We ran DFT-r2SCAN on FeMn₂SbTi₂ (P-3m1, No. 164) and found that its conventional cell volume is 90.72 Å³ and its number of formula units Z is 1.

We ran r²SCAN+D3(BJ) on 2H-tin disulfide and found that its conventional cell volume is 68.80 Å³ and its number of formula units Z is 1.

When AlGaRb₂Sn₄ (P2₁, No. 4) is calculated with DFT-r2SCAN, the conventional cell volume is 490.4 Å³ and the number of formula units Z is 2.

We ran r²SCAN+rVV10 on rock-salt GeSe (Fm-3m) and found that its conventional cell volume is 175.6 Å³ and its number of formula units Z is 4.

When Hf₆HgPb₂ (P-62m, No. 189) is calculated with HISS, the conventional cell volume (Z = 1) is 201.9 Å³.

We ran DFT-HSE06 on CoSnZn₂ (P6₃/mmc, No. 194) and found that its conventional cell volume (Z = 2) is 125.0 Å³.

We ran r²SCAN+rVV10 on C30H30N4O8 (P-1) and found that its conventional cell volume is 630.7 Å³, its number of formula units Z is 1 and its volume per atom is 8.760 Å³.

When Ta3Nb3C2As4 (P-3m1) is calculated with DFT-r2SCAN, the conventional cell volume is 186.7 Å³, the number of formula units Z is 1 and the volume per atom is 15.56 Å³.

We ran DFT (LDA) on AgGaOS (R3m, No. 160) and found that its conventional cell volume (hexagonal axes) is 163.5 Å³ and its number of formula units Z is 3.

When As₃Mg₆P (R-3m, No. 166) is calculated with DFT-PBEsol, the conventional cell volume (hexagonal axes) is 686.1 Å³ and the number of formula units Z is 3.

When Pb₆SSe₅ (C2/m, No. 12) is calculated with HISS, the conventional cell volume (24 atoms) is 687.3 Å³.

When AgH₆IrLi₂ (P-3m1, No. 164) is calculated with SG4, the conventional cell volume is 103.1 Å³ and the number of atoms in the cell is 10.

When CsS₃Ta (Cmc2₁, No. 36) is calculated with r²SCAN+rVV10, the conventional cell volume (Z = 4) is 557.4 Å³.

When InNi₂Sb (Pmn2₁, No. 31) is calculated with DFT-PBEsol, the conventional cell volume (Z = 2) is 128.4 Å³.

When Hg₂P₂Yb (P-3m1, No. 164) is calculated with DFT-r2SCAN, the conventional cell volume (Z = 1) is 111.0 Å³.

We ran PBE+D3 on silver orthovanadate (C2/c, No. 15) and found that its conventional cell volume is 461.1 Å³ and its number of formula units Z is 4.

When germanium phosphide (R3m, No. 160) is calculated with rev-vdW-DF2, the conventional cell volume (hexagonal axes) is 259.7 Å³ and the number of formula units Z is 6.

We ran HSEsol on CsSnSb (P63mc) and found that its conventional cell volume (6 atoms) is 239.6 Å³.

We ran DFT (LDA) on SrAgO2 (C2/m) and found that its conventional cell volume (16 atoms) is 234.2 Å³.

When Ti3MoNi2 (P4/mmm) is calculated with DFT-r2SCAN, the conventional cell volume is 84.95 Å³, the number of formula units Z is 1 and the volume per atom is 14.16 Å³.

When B₂MgO₆Sr₂ (C2/m, No. 12) is calculated with PET-MAD-S 1.6 (machine-learned potential), the conventional cell volume (22 atoms) is 248.4 Å³ and the volume per atom is 11.29 Å³.

We ran DFT-r2SCAN on FeV2O4 (I41/amd) and found that its conventional cell volume (Z = 4) is 295.1 Å³ and its volume per atom is 10.54 Å³.

We ran PET-OMat-S (machine-learned potential) on AsNb₂P (Cm, No. 8) and found that its conventional cell volume is 272.2 Å³ and its number of formula units Z is 4.

We ran PET-OMat-S (machine-learned potential) on AsIn₅P₄ (I-4, No. 82) and found that its conventional cell volume is 541.1 Å³ and its number of formula units Z is 2.